SrPbCu<sub>2</sub>O<sub>4</sub> [I4mm] by r2SCAN => E<sub>form</sub> -1.39 eV atom⁻¹
Lu<sub>2</sub>Ge<sub>2</sub>O<sub>5</sub> [P-3m1] by MACE-MPA-0 (machine-learned potential) (remark: doubtful: it includes the strain energy of another functional's geometry) => E<sub>form</sub> -2.34 eV atom⁻¹
Li<sub>2</sub>CGe [P6<sub>3</sub>/mmc] by AM05 => E<sub>form</sub> 0.79 eV atom⁻¹
ordered K<sub>0.25</sub>Li<sub>0.75</sub>Br [Pm-3m] by r2SCAN => E<sub>form</sub> -1.77 eV atom⁻¹
InAlTeO6 [R3] by HSE06 => E<sub>form</sub> -1.74 eV atom⁻¹
AlBP<sub>2</sub> [P3m1] by PET-OMAD-S (machine-learned potential) => E<sub>form</sub> -0.21 eV atom⁻¹
Gd3MgH4 [P4/mmm] by r2SCAN => E<sub>form</sub> -0.55 eV atom⁻¹
Ca<sub>2</sub>Au<sub>3</sub>Al [P6<sub>3</sub>/mmc] by PBE => E<sub>form</sub> -0.67 eV atom⁻¹
RbCaAs [P4/nmm] by PET-MAD-S 1.6 (machine-learned potential) => E<sub>form</sub> -1.05 eV atom⁻¹
indium oxide bromide (InOBr) [Pmmn] by vdW-DF-cx => E<sub>form</sub> -1.30 eV atom⁻¹
CsBaSbSe4 [P21/m] by PBE => E<sub>form</sub> -1.02 eV atom⁻¹
KAuTe [Cmme] by r2SCAN => E<sub>form</sub> -0.70 eV atom⁻¹